Calculated properties

* stannite Cu2HgSnS4: MS1 cell volume V 344.2 Å³, number of atoms in the cell 16, volume per atom 21.51 Å³
* Cu2CdSiS3Se in Cm: LDA unit cell volume 306.1 Å³, number of formula units Z 2, volume per atom 19.13 Å³
* rhombohedral Al5NAs4 in R3m, no. 160: PBEsol unit cell volume (hexagonal axes) 607.3 Å³, number of formula units Z 3
* B13C2 in R-3m: RPBE unit cell volume (hexagonal axes) 341.6 Å³, number of atoms in the cell 45
* tetragonal Nb3Ag4 in I4/mmm, no. 139: PBEsol conventional cell volume 239.7 Å³, number of atoms in the cell 14, volume per atom 17.12 Å³
* rhombohedral CoSc16Ge15O56 in R-3m, no. 166: r²SCAN unit cell volume (hexagonal axes) 2653 Å³, number of formula units Z 3
* LBO (LiB3O5): PET-OMat (a learned potential that was trained on PBE), at its own relaxed structure and not DFT's volume of the unit cell (36 atoms) 331.6 Å³, volume per atom 9.210 Å³
* orthorhombic Ta3NbC4 in Cmmm, no. 65: MS2 unit cell volume (16 atoms) 177.4 Å³
* CsYSeTe in R3m: PBEsol unit cell volume (hexagonal axes, 12 atoms) 414.6 Å³
* orthorhombic GeZrO4 in Cmmm, no. 65: PBEsol unit cell volume 133.2 Å³, number of formula units Z 2
* orthorhombic Cd5ZnS4Se2 in Pmm2, no. 25: PET-OMat-S (machine-learned potential) volume of the conventional unit cell (12 atoms) 315.2 Å³
* cubic Rb3AsSe4 in I-43m, no. 217: BEEF-vdW unit cell volume 604.1 Å³, number of formula units Z 2
* orthorhombic BAl3N4 in Pmm2, no. 25: r²SCAN cell volume 73.84 Å³, number of formula units Z 1
* PbCoCu2O4 in P4/mmm: CHGNet 0.3.0 (machine-learned potential) cell volume (Z = 1) 110.1 Å³
* hexagonal BaLa2O4 in P63/mmc, no. 194: r²SCAN cell volume 249.3 Å³, number of atoms in the cell 14
* Ga4TiO8 in C2/m: r²SCAN unit cell volume (Z = 2) 291.2 Å³, volume per atom 11.20 Å³